Simulation summary

Q: What does PBEsol give for Nb3Mo3Pt2 (space group R32, rhombohedral)?
A: The cell volume V (hexagonal axes) is 384.9 Å³ and the number of formula units Z is 3.

Q: What does rigid-ion Morse (force field) give for MgZn2O3 (space group P63mc, hexagonal)?
A: The cell volume V is 141.3 Å³ and the number of atoms in the cell is 12.

Task: estimate the vdW-DF-cx result for HfS2 (space group P63mc).
Answer: cell volume V 132.7 Å³ and number of formula units Z 2

Q: What does PBE give for Ho3Fe6Sn5 (space group Immm)?
A: The cell volume V (Z = 2) is 537.3 Å³ and the volume per atom is 19.19 Å³.

Task: estimate the r2SCAN result for BaNiSi2 (space group Pmmn, orthorhombic).
Answer: cell volume V 165.7 Å³ and number of atoms in the cell 8

Q: What does PET-OMat-S (machine-learned potential) give for BaYAu2 (space group P4/mmm, tetragonal)?
A: The cell volume V (4 atoms) is 111.3 Å³.

Q: What does PET-MAD-S 1.6 (machine-learned potential) give for HfWSi4 (space group C2/m, monoclinic)?
A: The cell volume V is 176.7 Å³, the number of atoms in the cell is 12 and the volume per atom is 14.72 Å³.

Q: What does r2SCAN give for KLaSiS4 (space group P21/m)?
A: The cell volume V is 364.2 Å³ and the number of formula units Z is 2.

Q: What does BEEF-vdW give for Cu2ZnGeTe4 (space group I-4, tetragonal)?
A: The cell volume V (16 atoms) is 461.9 Å³ and the volume per atom is 28.87 Å³.

Q: What does vdW-DF-cx give for Zr2AsTe2 (space group R-3m, rhombohedral)?
A: The cell volume V (hexagonal axes, 15 atoms) is 376.8 Å³.

Task: estimate the rSCAN result for BaPtAs (space group P-6m2, hexagonal).
Answer: cell volume V (3 atoms) 78.85 Å³

Q: What does optB88-vdW give for Pb2NbO2(SeO3)2Cl (space group P21)?
A: The cell volume V is 466.2 Å³ and the number of atoms in the cell is 28.